Simulation summary

Within r2SCAN meta-GGA, half-Heusler HfNiSn (F-43m) (remark: signs depend on the cell's orientation) is found to have a second-order NLO tensor element d14 of -138 pm/V.
AgCu2PS4 (Pmn21) was studied in r2SCAN meta-GGA (remark: signs depend on the cell's orientation), where its second-order NLO tensor element d33 equals -21.2 pm/V, its second-order NLO tensor element d32 equals 15.2 pm/V and its second-order NLO tensor element d31 equals 7.99 pm/V.
BiGaS3 (Ama2) was studied in r2SCAN meta-GGA (remark: signs depend on the cell's orientation), where its second-order NLO tensor element d32 equals 13.7 pm/V, its second-order NLO tensor element d31 equals 13.6 pm/V and its second-order NLO tensor element d33 equals -8.84 pm/V.